Calculated properties

crystal; symmetry; system; functional; remark; result; measured
monoclinic Zn3Ga2Sn; C2/m; -; r²SCAN; -; "reflectance (450 nm) 80 %; reflectance (550 nm) 80 %; reflectance (633 nm) 81 %; reflectance (650 nm) 81 %"; -
NbWAu8; P4/m; on the lattice of NbWPd8; r²SCAN; -; density of states within about 0.2 eV of the Fermi level 0.889 states/eV per atom; -
monoclinic CsLiMgO2; C2/m; -; HSE; -; volume 15.4 Å³/atom; -
IrPdNi2Ge2; P4mm; -; MACE-MPA-0 (machine-learned potential); -; "elastic constant C44 25.30 GPa; Poisson's ratio (Hill average) 0.408; longitudinal speed of sound in a polycrystal 4.491 km/s; transverse speed of sound in a polycrystal 1.772 km/s; elastic Debye temperature 250.7 K"; -
monoclinic Rb3PmTb2Te6; C2/m; -; r²SCAN+rVV10; -; "hole mass (along a) 0.38 m_e; hole mass (along b) 0.38 m_e; hole mass (normal to the ab plane) 2.4 m_e"; -
Ba2ZnScSe5; Cmc21; -; r²SCAN+rVV10; -; bulk modulus 42 GPa; -
tetragonal Zr2Ga; I4/mcm; -; r²SCAN; -; "interband ε2 (0.5 eV) 61; interband ε2 (0.75 eV) 44; interband ε2 (1 eV) 27; interband ε2 (1.25 eV) 21; interband ε2 (1.5 eV) 16; interband ε2 (2 eV) 16"; -
cubic Ta3Cu3N; Fd-3m; -; r²SCAN; -; "plasma frequency 2.94 eV; rms Fermi velocity 3.03 ×10⁵ m/s; resistivity times mean free path 18.9 ×10⁻¹⁶ Ω m²"; -
tetragonal CrAu5; P4/mmm; -; r²SCAN; not the ground state; volume 17.3 Å³/atom; -
LaThTaN4; I4mm; -; r²SCAN shifted to the HSE06 gap; -; "refractive index at 589 nm (across c) 3.15; refractive index at 589 nm (along c) 3.23"; -
tetragonal Ti4SnSb; I4mm; -; r²SCAN; -; "plasma frequency 1.97 eV; rms Fermi velocity 2.34 ×10⁵ m/s; resistivity times mean free path 31.5 ×10⁻¹⁶ Ω m²; lowest plasma frequency 1.92 eV; highest plasma frequency 2.06 eV; resistivity times mean free path along best axis 28.7 ×10⁻¹⁶ Ω m²"; -
hexagonal RbBaAs; P63/mmc; using the KBaAs cell parameters; sX-LDA; -; calculated band gap 0.85 eV; -
melt-quenched amorphous In14.1Al8.5Si7.4Sn7.1O62.9; -; -; r²SCAN+rVV10; a learned potential made the glass; "harmonic heat capacity (500 K) 0.550 J/(g K); harmonic heat capacity (600 K) 0.573 J/(g K)"; -
orthorhombic Mn7C3; Pnma; -; r²SCAN; -; states at the Fermi level 0.51 per eV per atom; -
CsCl-type PrCd(100) with a bcc Li(100) overlayer; -; -; r²SCAN+rVV10; -; "work of separation 1.49 J/m²; shortest distance across 2.62 Å; contact potential -0.860 eV"; -
wurtzite zinc sulfide; P63mc; based on the r2SCAN crystal structure; G₀W₀@PBE; -; calculated least direct gap 3.51 eV; band gap = 3.91 eV (2H, 2 K, gap at Gamma)
rhombohedral Ag3CuF8; R-3m; -; r²SCAN; without LO-TO splitting; highest zone-center phonon 478 cm-1; -
MgCu3; P63/mmc; -; r²SCAN; -; "permittivity at 633 nm (ε1) -18; permittivity at 633 nm (ε2) 6.8"; -
monoclinic InNpI4; C2/c; -; r²SCAN+rVV10; -; formation energy -1.06 eV/atom; -
monoclinic Li3Mn2PuSe6; C2/m; -; r²SCAN; -; calculated whole band gap of the insulating spin 2.16 eV; -
rhombohedral FeCoPd5; R3m; -; EAM (force field); without LO-TO splitting; highest zone-center phonon 251 cm-1; -
zinc-blende boron nitride; -; Au(i) migration, -1 charge state; HSE; this method missed its lab check; migration barrier (in all three dimensions) 5.78 eV; -
La3RuPt; Pnma; -; r²SCAN; -; "states at the Fermi level per eV per atom of its element (La 5d) 0.71; states at the Fermi level per eV per atom of its element (La 4f) 0.068; states at the Fermi level per eV per atom of its element (Ru 4d) 0.31; states at the Fermi level per eV per atom of its element (Pt 5d) 0.14"; -
crystalline Al3V/HfO2 stack, interfacial oxygen 4.5 nm⁻²; -; -; r²SCAN with HSE06 band edges; "a learned potential made the glass; doubtful"; hole barrier 4.417 eV; -